crystal & space group & case & functional & remark & result \\
\hline
tantalum monoxide (TaO) & R-3m, No. 166 & at 4 GPa & HISS & - & computed band gap 0.00 eV \\
LaMnCuGe2 & I-4m2 & (001) surface, ending in half a plane of La over Ge & r2SCAN & - & surface energy 1.27 J/m² \\
strontium metavanadate (SrV$_2$O$_6$) & C222, No. 21 & CB electrons & r²SCAN + spin-orbit coupling & - & Seebeck coefficient at 600 K (doping 1e+18 per cm³) -764 μV/K; Seebeck coefficient at 600 K (doping 1e+19 per cm³) -565 μV/K; Seebeck coefficient at 600 K (doping 1e+20 per cm³) -367 μV/K; Seebeck coefficient at 600 K (doping 1e+21 per cm³) -172 μV/K \\
Al$_3$In$_3$N$_4$P$_2$ & P1, No. 1 & neutral nitrogen vacancy (next to 1 Al), 24-atom cell & r2SCAN & - & computed gap between filled and empty levels 0.000 eV \\
P4/mmm TiAlN2(001) [rock salt (100)] on P-3m1 CaMg2N2(0001) & - & - & r²SCAN+rVV10 with HSE06 band edges & this method failed a lab check: a barrier's change between two metals on one substrate & electron barrier 0.46 eV; hole barrier 2.85 eV \\
Ba1 F6 Nb1 & P-1 & - & r2SCAN & - & elastic constant (C11) 58.7 GPa; elastic constant (C12) 34.5 GPa; elastic constant (C13) 31.2 GPa; elastic constant (C22) 69.3 GPa; elastic constant (C23) 30.7 GPa; elastic constant (C33) 57.5 GPa \\
PTe$_2$O$_7$ & Pca2$_1$, No. 29 & - & r2SCAN & - & field gradient Vzz (P) 1.50 ×10²¹ V/m²; field gradient's asymmetry (P) 0.79 \\
CuSiO3 & Pmma & - & PBEsol+DMFT at 600 K & - & magnetic ions' share of the states at the poorer edge of the gap by DMFT, taken as 0 if there is no gap or a wide band sets it 48 % \\
cubic Al(111) on orthorhombic Y$_4$C$_5$(010) & - & - & r²SCAN+rVV10 & - & work of separation 2.07 J/m²; shortest distance across 2.00 Å; contact potential 0.958 eV \\
NaKRbP & P6$_3$mc, No. 186 & - & r2SCAN & - & lowest optical phonon at the zone centre (negative if imaginary) 53.62 cm⁻¹ \\
GaCu$_3$Pt$_{12}$ & P4/mmm, No. 123 & - & r2SCAN & - & unscreened plasma energy of free electrons 4.97 eV; least unscreened plasma energy over polarisations 4.76 eV; plasmonic quality −ε1/ε2 at 633 nm 0.76; sunlight absorbed by an opaque piece 26 %; daylight through a 10 nm film 20 %; width of hyperbolic range 0.00 eV \\
(C$_4$H$_8$N$_{10}$)Cl$_2$·2H$_2$O & P-1, No. 2 & - & r²SCAN+rVV10 & - & vibrational free energy (50 K) 197 meV/atom; vibrational free energy (100 K) 196 meV/atom; vibrational free energy (200 K) 190 meV/atom; vibrational free energy (298 K) 179 meV/atom; vibrational free energy (600 K) 126 meV/atom; vibrational free energy (1000 K) 16 meV/atom \\
Os$_3$GdO$_9$ & P2$_1$/m, No. 11 & - & r2SCAN & - & nearest neighbours (Os–O) 1.84 Å; nearest neighbours (Gd–O) 2.33 Å \\
U$_3$CrLi$_3$S$_8$ & R-3m, No. 166 & - & r2SCAN & - & magnetic moment 0.73 μB per atom \\
GaScAl2N4 & I-4m2 & - & HSE06 & - & volume 9.4 Å³ per atom \\
ZnAu$_2$AgMg & P2$_1$/m, No. 11 & - & r2SCAN & - & elastic constant (C11) 130 GPa; elastic constant (C12) 98.7 GPa; elastic constant (C13) 77.9 GPa; elastic constant (C22) 135 GPa; elastic constant (C23) 75.4 GPa; elastic constant (C33) 164 GPa \\
ordered Mg$_{0.25}$Cd$_{0.25}$Zn$_{0.5}$ & I4/mmm, No. 139 & on the lattice of MgAuZn2 & HSE06 & without LO-TO splitting & highest zone-center phonon 266 cm⁻¹ \\
Sr$_3$GeO & Imma, No. 74 & - & r²SCAN + spin-orbit coupling & The undoped crystal's own electrons and holes change the coefficient by 10 μV/K or more up to 10¹⁸ per cm³ at 600 K and up to 10¹⁹ at 900 K, and the second set's often at heavier doping and lower temperature too. Those values hang on the gap, and on giving electrons and holes the same relaxation time. r2SCAN usually makes a gap too narrow. HSE06 gives these bands a gap of 0.56 eV & undoped conductivity over relaxation time (300 K) 0.00042 ×10¹⁸ per Ω m s; undoped conductivity over relaxation time (600 K) 0.065 ×10¹⁸ per Ω m s; undoped conductivity over relaxation time (900 K) 0.47 ×10¹⁸ per Ω m s \\
Ti$_{10}$ZrHf & P-6m2, No. 187 & - & r2SCAN & - & density 5.67 g/cm³; energy above competing phases 57 meV/atom; cohesive energy 4.86 eV/atom; states at Fermi level 0.77 per eV per atom \\
monoclinic strontium aluminate & - & hydrogen in an interstitial position, in the growth that favours it most & r²SCAN with HSE06 band edges & - & formation energy with Fermi level in mid gap 1.00 eV \\
hexagonal BN(0001) covered by cubic Mg$_3$NF$_3$(100) & - & - & r²SCAN+rVV10 with HSE06 band edges & - & valence offset (film less substrate) 0.0419 eV; conduction offset (film less substrate) 0.00746 eV \\
NbTa$_2$S$_6$ & C2/m, No. 12 & - & r²SCAN+rVV10 & metallic, and in good metals electrons carry most of the heat & bulk over shear modulus 1.76; longitudinal sound speed 3.69 km/s; transverse sound speed 2.10 km/s; mean sound speed 2.33 km/s; Debye temperature 255 K; minimum lattice thermal conductivity 0.59 W/(m K) \\
V$_4$FeNiO$_{12}$ & C2, No. 5 & - & r²SCAN+U & - & formation energy -2.15 eV per atom \\
C$_{17}$H$_{14}$Cu$_2$I$_2$NP & P-1, No. 2 & - & r²SCAN+rVV10 & - & energy above hull 182 meV/atom; cohesive energy 4.96 eV/atom; density 2.39 g/cm³; formation energy with spin-orbit coupling -0.006 eV/atom \\
ZnNiIrTa & I-4m2, No. 119 & - & r2SCAN & - & formation energy -0.46 eV per atom \\
Bi2RuO5 & P21/c & - & r2SCAN & has imaginary modes; without LO-TO splitting & highest zone-center phonon 662 cm⁻¹ \\
ZrIn$_2$F$_6$ & P-3m1, No. 164 & -2.4% biaxial strain in the (0001) plane & rVV10 & - & lowest optical phonon at the zone centre (negative if imaginary) 33.74 cm⁻¹ \\
CeAu2Al2 & P4/nmm & - & r2SCAN & - & mean phonon frequency (Ce) 95 cm-1; mean phonon frequency (Au) 82 cm-1; mean phonon frequency (Al) 258 cm-1 \\
ZnCu$_2$Rb$_2$SeS$_2$ & Pnma, No. 62 & - & r²SCAN+rVV10 & - & magnetic moment 0.00 μB per atom \\
Ga$_2$IrHf & Cmcm, No. 63 & - & r2SCAN & - & shear modulus 63.3 GPa; Young's modulus 169 GPa; Poisson ratio 0.33; density 12.9 g/cm³; hydrostatic bulk modulus 163 GPa; universal anisotropy index 1.3 \\
Ca2Mn3CuGe4 & P-4m2 & - & r2SCAN & - & log moment slope with log volume 0.52; hydrostatic bulk modulus 71.5 GPa \\
MnNiRb$_2$Br$_6$ & Fm-3m, No. 225 & - & r²SCAN+U+rVV10 & - & volume 28.4 Å³ per atom \\